formula  space group  theory  theoretical band gap [eV]
TiV$_4$S$_8$ (titanium vanadium sulfide)  P6$_3$/mmc  HSE06  0.37